Simulation summary

Q: What does hybrid DFT (HSE06) give for tetragonal lead titanate [P4mm, #99]?
A: The calculated E<sub>g</sub>^dir is 3.96 eV, the ρ is 7.41 g/cc and the energy relative to competing phases is -15 meV per atom.
Experiment gives PbTiO3 (P4mm) a density of 7.96 g/cm³.

Task: estimate the GW (G0W0 from r2SCAN) result for Bi2O3 [P-421c].
Answer: calculated E<sub>g</sub>^dir 2.93 eV, renormalisation factor Z at the valence-band maximum 0.76, Z(CBM) 0.82, calculated E<sub>g</sub>^SOC 2.77 eV and calculated lowest direct energy gap with spin–orbit effects 2.77 eV
In experiments on it, the band gap is 2.58 eV (β, tetragonal) and the band gap is 2.58 eV (β, indirect).

Task: estimate the DFT (r2SCAN) result for LaAl<sub>2</sub>N<sub>3</sub> [Cmc2<sub>1</sub>, #36].
Answer: calculated E<sub>g</sub>^dir 2.31 eV

Q: What does hybrid DFT (HSE06) give for Mn2VO5 [C2/c]?
A: The calculated E<sub>g</sub>^dir is 2.72 eV, the ρ is 4.10 g/cc and the energy relative to competing phases is 29 meV per atom.

Task: estimate the hybrid DFT (HSE06) result for Li<sub>2</sub>VP<sub>2</sub>O<sub>7</sub> [P-1, #2].
Answer: calculated E<sub>g</sub>^dir 4.31 eV

Task: estimate the hybrid DFT (HSE06) result for NdNpO4 [R-3m] (remark: 4f levels left out).
Answer: calculated E<sub>g</sub>^dir 2.48 eV

Q: What does DFT (r2SCAN) give for double perovskite La<sub>2</sub>MgSnO<sub>6</sub>?
A: The calculated E<sub>g</sub>^dir is 5.05 eV.

Q: What does GW (G0W0 from r2SCAN) give for AlWO<sub>4</sub> [C2/m, #12]?
A: The calculated E<sub>g</sub>^dir is 2.73 eV, the renormalisation factor Z at the valence-band maximum is 0.78, the Z(CBM) is 0.78, the calculated E<sub>g</sub>^SOC is 2.66 eV and the calculated lowest direct energy gap with spin–orbit effects is 2.71 eV.

Task: estimate the hybrid DFT (HSE06) result for CrPS4 [C2/m].
Answer: calculated E<sub>g</sub>^dir 0.71 eV
Experimentally, CrPS4 (C2) has an optical gap of 2.0 eV (few-layer flake, direct-type Tauc plot, charge-transfer edge, differential reflectance Tauc plot).

Q: What does hybrid DFT (HSE06) give for C<sub>13</sub>H<sub>6</sub>CrO<sub>5</sub> [P-1, #2]?
A: The calculated E<sub>g</sub>^dir is 2.01 eV and the calculated E<sub>g</sub>^SOC is 1.97 eV.

Task: estimate the hybrid DFT (HSE06) result for hexagonal La2O3 [P-3m1].
Answer: calculated E<sub>g</sub>^dir 5.42 eV and calculated E<sub>g</sub>^SOC 5.27 eV
In the lab, La2O3 (P-3m1) shows a band gap of 5.5 eV. In the lab, La2O3 (C-form, Ia-3) shows an optical gap of 5.6 eV (film, onset of strong absorption, UV absorption edge).

Q: What does r2SCANh give for pyrite-type NiSe2 [Pa-3]?
A: The calculated E<sub>g</sub>^dir is 1.73 eV.